First-principles data

monoclinic Ir3PtSn4(100) slab [P21/c, No. 14], slab: large by BEEF-vdW, on RPBE's structures => energy of adsorption Ead of hydrogen at the BEEF-vdW level -0.34 eV, energy of adsorption Ead of sulfur at the BEEF-vdW level -0.44 eV, BEEF-vdW adsorption energy difference (H minus S) 0.10 eV
trigonal ZrPt4S4Se6 [P3m1, No. 156] by rev-vdW-DF2 => density of states within about 0.4 eV of the Fermi energy 0.233 states/eV per atom
cubic Nb6FeNi [Pm-3, No. 200] by r2SCAN => ΔEf -0.01 eV atom⁻¹
LaFe5P3 [Cmcm] by r²SCAN + spin-orbit coupling => anisotropy constant K 0.37 MJ/m³, anisotropy energy E_ani 0.060 meV per magnetic atom, magnetic anisotropy field HK 0.83 T, magnetic hardness parameter κ 0.61, theoretical limit of the magnetic energy product (BH)_max 250 kJ/m³, magnetic polarization J (spin only) 1.12 T
Hg2BiSbO6 [R-3] by mBJ => hole effective mass (harmonic mean over directions) 1.125 m_e, optical transition energy (median) 6.987 eV
monoclinic Rb2AuCuSe2 [C2/m, No. 12] by PBEsol => θD from the mean sound velocity 122.8 K
triclinic C17H18N4S [P-1, No. 2] by r²SCAN+rVV10 => energy above the convex hull 217 meV/atom, cohesive energy 4.88 eV atom⁻¹, crystal density 1.35 g/cm^3
amorphous hafnium lutetium oxynitride (Lu/(Hf+Lu) = 0.3, N/(N+O) = 0.5) by r²SCAN+rVV10 (remark: a learned potential made the glass) => harmonic specific heat at 100 K 0.111 J/g·K, harmonic specific heat at 150 K 0.157 J/g·K, harmonic specific heat at 200 K 0.193 J/g·K, harmonic specific heat at 250 K 0.220 J/g·K, harmonic specific heat at 300 K 0.239 J/g·K, harmonic specific heat at 400 K 0.264 J/g·K
monoclinic YOF [P21/c, No. 14], T/K = 300 by r2SCAN => phononic part of the thermal conductivity 7.4 W/(m·K), isotopically pure lattice thermal conductivity 7.4 W/(m·K), lattice thermal conductivity at a crystallite size of 100 nm 5.6 W/(m·K), lattice component of thermal diffusivity 3.0 mm²/s, volumetric heat capacity at constant volume 2.42 MJ/(m³ K), anharmonic phonon linewidth as a percentage of phonon frequency (weighted by heat capacity) 1.8
trigonal Ba3RuCu2O9 [P-3m1, No. 164], neutral Vac(Ba) (site 1 of 2), 30-site supercell by PBEsol => density of states within about 0.4 eV of the Fermi energy 0.639 states/eV per atom, total magnetic moment per cell 0.000 μB, largest on-site spin moment 0.000 μB
Mg4Sb2Te [R-3m] by vdW-DF-cx => ΔEf -0.51 eV atom⁻¹
CdBrF [P21/m] by r²SCAN+rVV10 => energy above the convex hull 69 meV/atom, cohesive energy 2.95 eV atom⁻¹, crystal density 5.20 g/cm^3
Ti3NbMn [C2/m] by r2SCAN => worst-axis resistivity scaling figure of merit ρ0 × λ 25.7 ×10⁻¹⁶ Ω m²
CaCu4In [F-43m] by r2SCAN => DOS at EF 0.45 per eV per atom
orthorhombic CrMo2Pt6Zn3 [Cmmm, No. 65] by r2SCAN (remark: not the ground state; without LO-TO splitting) => highest Γ-point phonon frequency 241 1/cm
tetragonal Al2BiAs [I-42d, No. 122] by r²SCAN+rVV10 => conduction-band density-of-states effective mass 0.22 m_e, conduction band effective density of states Nc at 300 K 2.6e+18 per cm³, energy offset of the second conduction band from the first 0.00 eV, effective mass of holes 0.44 m_e, mdh* 0.59 m_e, effective valence band density of states (300 K) 1.1e+19 per cm³
alpha-PtO2 [P63mc, No. 186], Li(i) by r²SCAN+rVV10 with HSE06 band edges (remark: further charges may be stable) => (+/0) defect level above the top of the valence band 2.60 eV, (+/0) defect level below the bottom of the conduction band 0.45 eV
monoclinic Y2GaAl2 [C2/m, No. 12] by r2SCAN => magnetic moment per atom 0.12 μ_B/atom
tetragonal In2Al2AsSb3 [P-4m2, No. 115] by LDA => cell volume per atom 29.0 Å^3/atom
monoclinic MgSiAsP [Cc, No. 9], T/K = 600 by r2SCAN => 50% quantile of the κL-weighted phonon frequency distribution 51 1/cm, 90% quantile of the κL-weighted phonon frequency distribution 136 1/cm
tetragonal Ba4CrAs4 [P42/nmc, No. 137] by r²SCAN+rVV10 => conduction-band density-of-states effective mass 2.2 m_e, conduction band effective density of states Nc at 300 K 8e+19 per cm³, CB1–CB2 separation within the CBM spin channel 0.00 eV, effective mass of holes 2.1 m_e, mdh* 3.0 m_e, effective valence band density of states (300 K) 1.3e+20 per cm³
tetragonal MnFe2Co3(101) slab [P4/mmm, No. 123], 10.7 Å thick film by PBEsol => work function 4.20 eV
tetragonal SmCuP2 [I4/mmm, No. 139], conduction electrons by r²SCAN + spin-orbit coupling (remark: The undoped crystal's own electrons and holes change the coefficient by 10 μV/K or more up to 10²¹ per cm³ at 300 K, up to 10²¹ at 600 K and up to 10²¹ at 900 K, and the second set's often at heavier doping and lower temperature too. Those values, of which some even have their sign reversed, hang on the overlap, and on giving electrons and holes the same relaxation time. r2SCAN can close a real gap. In the DFT code and without spin-orbit coupling, HSE06 gives these bands no gap) => maximum S²σ/τ at 300 K 0.023 ×10¹⁰ W/(m K² s), maximum S²σ/τ at 600 K 1.2 ×10¹⁰ W/(m K² s), maximum S²σ/τ at 900 K 3.8 ×10¹⁰ W/(m K² s)
cubic K2USbO6 [Fm-3m, No. 225] by r²SCAN+U => energy above the convex hull 0.0 meV/atom, crystal density 6.25 g/cm^3